| Crystal | Space group | Case | Theory | Remark | Result |
|---|---|---|---|---|---|
| Co2(TeO3)Cl2 | P21/m | 300 K | r2SCAN+U+rVV10 | - | κL ∥ a (within one 100 nm grain) 2.5 W/m·K; κL along b in a single 100 nm grain 2.8 W/m·K; c-axis lattice thermal conductivity of a single 100 nm grain 0.99 W/m·K |
| CoNi7Si8 | P-1 | 600 K | DFT-r2SCAN | metallic, and in good metals electrons carry most of the heat; the lattice part leaves out scattering by electrons, so may be too high | κL ∥ a (within one 100 nm grain) 4.1 W/m·K; κL along b in a single 100 nm grain 4.1 W/m·K; c-axis lattice thermal conductivity of a single 100 nm grain 3.9 W/m·K |
| Y2SiO4S | Pbcm | 300 K | DFT-r2SCAN | - | κL ∥ a (within one 100 nm grain) 2.4 W/m·K; κL along b in a single 100 nm grain 4.2 W/m·K; c-axis lattice thermal conductivity of a single 100 nm grain 2.6 W/m·K |
| β-VO(PO4) | - | 600 K | DFT-r2SCAN | - | κL ∥ a (within one 100 nm grain) 1.6 W/m·K; κL along b in a single 100 nm grain 4.3 W/m·K; c-axis lattice thermal conductivity of a single 100 nm grain 1.8 W/m·K |
| NdAlGe2O7 | P21/c | 300 K | DFT-r2SCAN | - | κL ∥ a (within one 100 nm grain) 3.5 W/m·K; κL along b in a single 100 nm grain 4.6 W/m·K; c-axis lattice thermal conductivity of a single 100 nm grain 3.4 W/m·K |
| TlSe-type TlInSe2 | - | 300 K | r2SCAN+rVV10 | - | κL ∥ a (within one 100 nm grain) 0.33 W/m·K; κL along b in a single 100 nm grain 0.33 W/m·K; c-axis lattice thermal conductivity of a single 100 nm grain 1.4 W/m·K |
| Sr2ZnCoO2Se2 | P3m1 | 600 K | DFT-r2SCAN | - | κL ∥ a (within one 100 nm grain) 2.6 W/m·K; κL along b in a single 100 nm grain 2.6 W/m·K; c-axis lattice thermal conductivity of a single 100 nm grain 1.2 W/m·K |
| Cu2FeAlO4 | P-3m1 | 300 K | r2SCAN+U | - | κL ∥ a (within one 100 nm grain) 13 W/m·K; κL along b in a single 100 nm grain 13 W/m·K; c-axis lattice thermal conductivity of a single 100 nm grain 17 W/m·K |
| NiMnO2F2 | P2/c | 600 K | r2SCAN+U | - | κL ∥ a (within one 100 nm grain) 4.7 W/m·K; κL along b in a single 100 nm grain 5.1 W/m·K; c-axis lattice thermal conductivity of a single 100 nm grain 7.0 W/m·K |
| CaHf(BO3)2 | R-3 | 600 K | DFT-r2SCAN | - | κL ∥ a (within one 100 nm grain) 3.2 W/m·K; κL along b in a single 100 nm grain 3.2 W/m·K; c-axis lattice thermal conductivity of a single 100 nm grain 1.7 W/m·K |
| CoPO4 | Pnma | at 300 K | r2SCAN+U | - | κL ∥ a (within one 100 nm grain) 4.5 W/m·K; κL along b in a single 100 nm grain 4.5 W/m·K; c-axis lattice thermal conductivity of a single 100 nm grain 4.7 W/m·K |
| rhombohedral CrI3 | - | 300 K | r2SCAN+U+rVV10 | - | κL ∥ a (within one 100 nm grain) 2.4 W/m·K; κL along b in a single 100 nm grain 2.4 W/m·K; c-axis lattice thermal conductivity of a single 100 nm grain 0.43 W/m·K |
| MgRh2SnO6 | R3 | at 300 K | DFT-r2SCAN | - | κL ∥ a (within one 100 nm grain) 11 W/m·K; κL along b in a single 100 nm grain 11 W/m·K; c-axis lattice thermal conductivity of a single 100 nm grain 11 W/m·K |
| GeP | R-3m | 600 K | r2SCAN+rVV10 | - | κL ∥ a (within one 100 nm grain) 15 W/m·K; κL along b in a single 100 nm grain 15 W/m·K; c-axis lattice thermal conductivity of a single 100 nm grain 0.93 W/m·K |
| GaTaO4 | Cmmm | 600 K | DFT-r2SCAN | - | κL ∥ a (within one 100 nm grain) 5.0 W/m·K; κL along b in a single 100 nm grain 2.7 W/m·K; c-axis lattice thermal conductivity of a single 100 nm grain 8.5 W/m·K |
| Sr6BiAl(BO3)6 | R-3 | 300 K | DFT-r2SCAN | - | κL ∥ a (within one 100 nm grain) 1.3 W/m·K; κL along b in a single 100 nm grain 1.3 W/m·K; c-axis lattice thermal conductivity of a single 100 nm grain 1.5 W/m·K |
| CsNa2Be6(BO3)5 | C2 | 300 K | DFT-r2SCAN | - | κL ∥ a (within one 100 nm grain) 1.4 W/m·K; c-axis lattice thermal conductivity of a single 100 nm grain 1.7 W/m·K |
| smithsonite (ZnCO3) | R-3c | 600 K | DFT-r2SCAN | - | κL ∥ a (within one 100 nm grain) 2.6 W/m·K; κL along b in a single 100 nm grain 2.6 W/m·K; c-axis lattice thermal conductivity of a single 100 nm grain 2.4 W/m·K |
| Lu3AlO6 | Cmc21 | at 600 K | DFT-r2SCAN | - | κL ∥ a (within one 100 nm grain) 2.1 W/m·K; κL along b in a single 100 nm grain 1.9 W/m·K; c-axis lattice thermal conductivity of a single 100 nm grain 2.8 W/m·K |
| RuTa2O7F | Cmmm | 300 K | DFT-r2SCAN | - | κL ∥ a (within one 100 nm grain) 7.4 W/m·K; κL along b in a single 100 nm grain 8.0 W/m·K; c-axis lattice thermal conductivity of a single 100 nm grain 14 W/m·K |
| CoTeO4 | P21/c | at 300 K | r2SCAN+U | - | κL ∥ a (within one 100 nm grain) 8.0 W/m·K; κL along b in a single 100 nm grain 9.7 W/m·K; c-axis lattice thermal conductivity of a single 100 nm grain 13 W/m·K |
| SrCa2F6 | I4/mmm | 600 K | DFT-r2SCAN | - | κL ∥ a (within one 100 nm grain) 2.8 W/m·K; κL along b in a single 100 nm grain 2.8 W/m·K; c-axis lattice thermal conductivity of a single 100 nm grain 2.0 W/m·K |
| GaSiAsS | P3m1 | 600 K | r2SCAN+rVV10 | - | κL ∥ a (within one 100 nm grain) 12 W/m·K; κL along b in a single 100 nm grain 12 W/m·K; c-axis lattice thermal conductivity of a single 100 nm grain 0.63 W/m·K |
| Mg4SnSi | R-3m | 600 K | DFT-r2SCAN | - | κL ∥ a (within one 100 nm grain) 2.2 W/m·K; κL along b in a single 100 nm grain 2.2 W/m·K; c-axis lattice thermal conductivity of a single 100 nm grain 1.6 W/m·K |
| Cs3Ac3ThSe8 | R-3m | 300 K | r2SCAN+rVV10 | - | κL ∥ a (within one 100 nm grain) 1.1 W/m·K; κL along b in a single 100 nm grain 1.1 W/m·K; c-axis lattice thermal conductivity of a single 100 nm grain 0.61 W/m·K |
| SrMg5Sb4 | P-3m1 | at 300 K | r2SCAN+rVV10 | - | κL ∥ a (within one 100 nm grain) 1.2 W/m·K; κL along b in a single 100 nm grain 1.2 W/m·K; c-axis lattice thermal conductivity of a single 100 nm grain 1.1 W/m·K |
| Mg2NiO3 | Immm | 600 K | r2SCAN+U | - | κL ∥ a (within one 100 nm grain) 10 W/m·K; κL along b in a single 100 nm grain 7.7 W/m·K; c-axis lattice thermal conductivity of a single 100 nm grain 7.1 W/m·K |
| Sc4GeTe4 | C2/m | 300 K | r2SCAN+rVV10 | - | κL ∥ a (within one 100 nm grain) 2.5 W/m·K; κL along b in a single 100 nm grain 4.1 W/m·K; c-axis lattice thermal conductivity of a single 100 nm grain 2.3 W/m·K |
| Sr3In2P4 | Pnnm | 600 K | r2SCAN+rVV10 | - | κL ∥ a (within one 100 nm grain) 0.79 W/m·K; κL along b in a single 100 nm grain 0.89 W/m·K; c-axis lattice thermal conductivity of a single 100 nm grain 1.7 W/m·K |
| BeCdSi2P4 | I-4 | 300 K | DFT-r2SCAN | - | κL ∥ a (within one 100 nm grain) 8.2 W/m·K; κL along b in a single 100 nm grain 8.2 W/m·K; c-axis lattice thermal conductivity of a single 100 nm grain 7.0 W/m·K |
| BiAsO4 | I41/a | 300 K | DFT-r2SCAN | - | κL ∥ a (within one 100 nm grain) 2.4 W/m·K; κL along b in a single 100 nm grain 2.4 W/m·K; c-axis lattice thermal conductivity of a single 100 nm grain 1.7 W/m·K |
| Sr2Pd3O8 | R-3m | 300 K | DFT-r2SCAN | - | κL ∥ a (within one 100 nm grain) 12 W/m·K; κL along b in a single 100 nm grain 12 W/m·K; c-axis lattice thermal conductivity of a single 100 nm grain 7.2 W/m·K |